First-principles data

When Ba2YTaO6 (Fm-3m) is calculated with PBE0, the cell volume (40 atoms) is 601.6 Å³ and the volume per atom is 15.04 Å³.
When α-Na2PtO3 is calculated with DFT-r2SCAN, the cell volume (Z = 8) is 536.6 Å³.